Calculated properties

At the DFT-r2SCAN level, MgBeH4 in Cmcm shows a mass that the first step gives off as H2 of 5.40 %.